With r2SCAN meta-GGA, we obtain for Sc₂NiC₂ (Cmcm) a maximum local magnetic moment of 0.48 μB, a magnetization of 0.00 T, an abs(P(EF)) of 0.0 % and an energy of the lowest non-ferromagnetic order relative to the ferromagnetic state of -3 meV per magnetic atom.

With r2SCAN+U, we obtain for NiFe₃F₈ (P3̄m1) a maximum local magnetic moment of 3.49 μB, a magnetization of 0.82 T and an energy of the lowest non-ferromagnetic order relative to the ferromagnetic state of -13 meV per magnetic atom.

With r2SCAN meta-GGA, we obtain for Rh4Pt4B (I4/mmm) a maximum local magnetic moment of 0.75 μB, a magnetization of 0.48 T, an abs(P(EF)) of 28 % and an energy of the lowest non-ferromagnetic order relative to the ferromagnetic state of 17.5 meV per magnetic atom.

Calculations on Na2MnBr4 (Cmmm) with r2SCAN+U (remark: the magnetic order is undecided) yield a maximum local magnetic moment of 4.59 μB, a magnetization of 0.29 T and an energy of the lowest non-ferromagnetic order relative to the ferromagnetic state of 0.0 meV per magnetic atom.

Calculations on CrP (chromium phosphide) (Pnma) with r2SCAN meta-GGA yield a maximum local magnetic moment of 2.33 μB, a magnetization of 0.00 T, an abs(P(EF)) of 0.0 % and an energy of the lowest non-ferromagnetic order relative to the ferromagnetic state of -70 meV per magnetic atom.

Calculations on Li₂ReO₃ (R3̄c) with r2SCAN meta-GGA yield a maximum local magnetic moment of 1.29 μB, a magnetization of 0.00 T and an energy of the lowest non-ferromagnetic order relative to the ferromagnetic state of -292 meV per magnetic atom.

Calculations on MgNi₈ (Cmmm) with r2SCAN meta-GGA yield a maximum local magnetic moment of 0.84 μB, a magnetization of 0.58 T, an abs(P(EF)) of 66 % and an energy of the lowest non-ferromagnetic order relative to the ferromagnetic state of 18 meV per magnetic atom.

Calculations on Li₅Cr₈Mo₃O₁₉ (P1) with r2SCAN+U yield a maximum local magnetic moment of 2.41 μB, a magnetization of 0.00 T and an energy of the lowest non-ferromagnetic order relative to the ferromagnetic state of -131 meV per magnetic atom.